Crystal, Symmetry, Case, Functional, Calculated band gap [eV], experiment
NiAs-type MgTe, P63/mmc, -, DD-r2SCANH with spin-orbit coupling, 1.74, "MgTe (zincblende, F-43m): band gap = 3.4 eV (direct, low temperature)"
Tl₂MnTe₂, Ibam, -, HSE06, 1.65, -
GeSiO4, I-4, -, HSE06, 6.78, -
CoNiAl₁₂, P1̄, uniaxial [001] strain of +1.2%, HSE06, 0.00, -
zinc thioaluminate, P1, -, r2SCAN, 3.49, "ZnAl2S4 (spinel, Fd-3m): band gap = 3.42 eV"
chalcopyrite BeGeP₂, -, -, HSE06, 1.61, -
Fe₇PdSe₁₆, R3̄, -, HSE06, 0.17, -
Ni₂S, C2/c, -, HSE06, 0.00, -